Simulation summary

formula & space group & method & hull distance [meV per atom] & cohesion energy [eV per atom] & density of states at the Fermi energy [per eV per atom] & band value of the electronic specific heat coefficient [mJ/(mol K²)] & ρ [g/cm^3] & formation energy E_f calculated with spin–orbit coupling (SOC) [eV per atom] \\
\hline
monoclinic Pt2Au3Zn4 & C2/m & r2SCAN & 40 & 3.41 & 0.22 & 4.59 & 15.08 & -0.344 \\
monoclinic TlCuAsSe3 & P2_1/m & r2SCAN+rVV10 & 49 & 3.15 & 0.40 & 5.70 & 6.69 & -0.184 \\